1. ordered WSiSe₀.₅S₃.₅ (Pc), (010)-oriented surface, against: water: r²SCAN+rVV10 surface ionisation potential from a semi-local functional 5.66 eV, surface electron affinity at the semilocal level 3.65 eV
2. wurtzite CdSe (P63mc), (10-10) surface: r2SCAN surface ionisation potential from a semi-local functional 6.02 eV; vs observed: CdSe (wurtzite, P63mc): surface ionisation energy = 6.62 eV (photothreshold)
3. Rb2MgSiTe2Se2 (Fmm2), (010) surface: r²SCAN+rVV10 surface ionisation potential from a semi-local functional 3.61 eV, surface electron affinity at the semilocal level 1.46 eV
4. orthorhombic perovskite LaYO₃, (100)-oriented surface: r2SCAN (remark: about 0.3 eV more on a face of like energy) surface ionisation potential from a semi-local functional 5.74 eV, surface electron affinity at the semilocal level 0.77 eV
5. Ba4Nb2O9 (P321), (01-11) surface: r2SCAN (remark: from the mean of two faces 0.5 eV apart) surface ionisation potential from a semi-local functional 5.20 eV, surface electron affinity at the semilocal level 0.99 eV